Calculated properties

formula & symmetry & system & functional & remark & result \\
\hline
AuYOSe & No. 4 & - & r²SCAN & - & mean atoms-in-molecules (AIM) basin volume for Y 13.7 Å^3; mean atoms-in-molecules (AIM) basin volume for Au 32.0 Å^3; mean atoms-in-molecules (AIM) basin volume for O 14.4 Å^3; mean atoms-in-molecules (AIM) basin volume for Se 29.1 Å^3 \\
Mg$_{6}$Ba$_{2}$Si$_{3}$ & No. 189 & - & r²SCAN & - & Im ε$_{inter}$ at ħω = 3 eV 17; Im ε$_{inter}$ at ħω = 5 eV 4.3 \\
CsRbTlBi & Imm2 & (010) surface, 15.7 Å film & HSE06 & - & calculated E$_{g}$ 0.35 eV \\
Ir4Al & I4/m & - & r²SCAN & - & (ρλ)_max (worst transport axis) 12.3 ×10⁻¹⁶ Ω m² \\
stannite silver zinc tin sulfide & - & - & PET-OMAD-S (machine-learned potential) & - & c$_{44}$ 27.84 GPa; VRH Poisson's ratio 0.360; polycrystalline longitudinal sound velocity 4.271 km/s; v$_{t}$ (polycrystal) 1.996 km/s; Θ$_{D}$ (elastic) 237.9 K \\
Ga$_{8}$InAg$_{6}$ & No. 148 & neutral silver antisite on the gallium site (9-fold site), periodic cell with 30 atoms & r²SCAN+rVV10 & doubtful & density of states within about 0.4 eV of the Fermi energy 0.275 states/eV per atom \\
CrVB$_{4}$ & No. 51 & - & MACE-MPA-0 (machine-learned potential) & - & isotropic shear modulus μ (Hill approximation) 203.2 GPa; Young's modulus (Voigt–Reuss–Hill average) 490.8 GPa; VRH Poisson's ratio 0.207; polycrystalline longitudinal sound velocity 10.22 km/s; v$_{t}$ (polycrystal) 6.212 km/s; Θ$_{D}$ (elastic) 1036 K \\
Bi$_{3}$AlIn$_{2}$ & No. 119 & temperature: 300 & Boltzmann equation in PET-MAD, on a structure that the potential relaxed and DFT didn't & - & average fractional linewidth Γ/ω at T = 300 K from the phonon BTE with an ML potential 0.70 %; relative coherence contribution to the lattice thermal conductivity at 300 K (BTE, machine-learned potential) 0.38 %; proportion of heat-carrying phonon scattering due to 4-phonon interactions at 300 K (Peierls-Boltzmann equation, machine-learning force field) 33.9 %; phonon MFP at 50% of cumulative κ$_{L}$ at 300 K from the Boltzmann transport equation with an MLIP 457.4 nm \\
CuGd$_{2}$RbS$_{4}$ & No. 63 & temperature: 300 K & r²SCAN & - & lattice thermal conductivity 3.1 W m-1 K-1; isotopically pure lattice thermal conductivity 3.1 W m-1 K-1; lattice thermal conductivity at a grain size of 100 nm 2.1 W m-1 K-1; lattice thermal diffusivity α$_{L}$ 1.9 mm²/s; ρc_v 1.62 MJ/(m³ K); heat-capacity-weighted relative anharmonic linewidth (% of phonon frequency) 1.9 \\
CH$_{3}$F$_{2}$NOS & No. 2 & under an applied pressure of 0.5 GPa & LDA & doubtful & hole effective mass m$_{h}$* harmonically averaged over directions 5.546 m₀ \\
BiPd$_{9}$Mg$_{2}$ & No. 123 & - & r²SCAN & - & density of states at the Fermi level with spin-orbit coupling 0.81 per eV per atom \\
MgAg$_{2}$GeS$_{4}$ & No. 7 & temperature: 900, bands: hse06, carriers: electrons, doping: 19 & perturbation theory (r²SCAN) & - & ε$_{∞}$ (AMSET input) 5.6 \\
RhTlKF$_{6}$ & No. 149 & - & HSE06 & - & magnitude of the largest Rh magnetic moment within atomic spheres 0.20 μB; magnitude of the largest Tl magnetic moment within atomic spheres 0.18 μB \\
Ga$_{3}$Gd$_{5}$ & No. 130 & - & r²SCAN & - & plasma frequency ω$_{p}$ 0.95 eV; root mean square (RMS) electron velocity on the Fermi surface 1.14 ×10⁵ m/s; product of resistivity and mean free path 68.4 ×10⁻¹⁶ Ω m²; minimum plasma frequency 0.62 eV; maximum Drude plasma frequency 1.08 eV; figure of merit ρλ along the optimal transport axis 54.7 ×10⁻¹⁶ Ω m² \\
Sc4Ge2Sb & I-42d & - & r²SCAN & - & nearest-neighbour Sc–Ge distance 2.70 Å; nearest-neighbour Sc–Sb distance 2.90 Å \\
GaScMgS$_{4}$ & No. 62 & Ga 2p3/2 core-level photoemission & HSE06 & - & core-level-to-VBM binding energy difference 1113.25 eV \\
Ti$_{2}$AsSe$_{2}$ & No. 166 & - & r²SCAN+rVV10 & metallic, and in good metals electrons carry most of the heat & bulk/shear modulus ratio 1.64; longitudinal sound velocity 4.13 km/s; shear sound velocity 2.40 km/s; mean acoustic wave velocity 2.66 km/s; Debye temperature θ$_{D}$ 291 K; minimum phonon thermal conductivity 0.67 W m-1 K-1 \\
MgCs$_{2}$GeTe$_{4}$ & No. 70 & - & r²SCAN+rVV10 & - & formation enthalpy -0.85 eV/atom \\
Pr$_{2}$CoCu$_{3}$B$_{4}$ & C222, orthorhombic & - & GGA-PBEsol & - & formation enthalpy -0.10 eV/atom \\
Cu$_{2}$RbI$_{3}$ & No. 63 & - & r²SCAN+rVV10 & - & magnetization M 0.00 μ_B/atom \\
MgCu2In & - & (110) film, about 11 Å thick, with Zn for the outermost Cu & HSE06 & doubtful & E$_{vac}$ − E$_{F}$ 4.13 eV \\
SiO$_{2}$(100) [I$\bar{4}$2d] on top of ScF$_{3}$(110) & - & - & r²SCAN+rVV10 & - & shortest interfacial contact distance 1.62 Å \\
Se$_{2}$S & No. 5 & temperature: 300 K & r²SCAN+rVV10 & - & κ$_{L}$ along a in a single 100 nm grain 0.78 W m-1 K-1; b-axis lattice thermal conductivity of a single 100 nm grain 0.62 W m-1 K-1; intragranular κ$_{lat}$ along the c axis (grain size 100 nm) 3.2 W m-1 K-1 \\
Sn$_{2}$La$_{5}$ & No. 15 & - & r²SCAN & - & plasma frequency ω$_{p}$ 1.74 eV; root mean square (RMS) electron velocity on the Fermi surface 1.93 ×10⁵ m/s; product of resistivity and mean free path 33.8 ×10⁻¹⁶ Ω m²; minimum plasma frequency 1.63 eV; maximum Drude plasma frequency 1.83 eV; figure of merit ρλ along the optimal transport axis 30.9 ×10⁻¹⁶ Ω m² \\
φ-In$_{2}$Ag & - & +0.5% [110] uniaxial strain & vdW-DF3-opt1 & - & density of states within about 0.2 eV of the Fermi energy 0.405 states/eV per atom \\
Sn$_{6}$SiC & No. 156 & biaxial ε$_{∥}$ = +0.75%, (0001) plane & GFN1-xTB (tight binding) & - & minimum optical phonon frequency ω$_{min}$ at the Γ point (imaginary modes negative) -34.15 1/cm \\
ZnNbZr$_{2}$ & No. 123 & (001)-oriented surface, outermost layer a half layer of Zn, subsurface Zr & r²SCAN & - & E$_{vac}$ − E$_{F}$ 4.16 eV \\
HfTe$_{2}$ (hafnium ditelluride) & No. 12 & - & HSEsol & - & calculated E$_{g}$ 0.00 eV \\
AlGa$_{4}$In$_{3}$As$_{8}$ & No. 38 & - & HSE06 & - & calculated widest DOS gap near the Fermi level E$_{F}$ 0.987 eV; calculated energy gap between occupied and unoccupied states 0.987 eV \\
C14 Mn$_{2}$Ti & - & - & r²SCAN & - & (ρλ)_max (worst transport axis) 42.3 ×10⁻¹⁶ Ω m² \\
Nd(IO3)3 & P21/c & F on O's site, site 4e at 0.13 0.6 0.49 & r²SCAN with HSE06 band edges & further charges may be stable & luminescence band width at 300 K for capture of a hole by the defect with charge -1 0.60 eV \\
KIrIO6 & P312 & - & HSE06 & - & magnitude of the largest Ir magnetic moment within atomic spheres 0.47 μB; magnitude of the largest O magnetic moment within atomic spheres 0.13 μB \\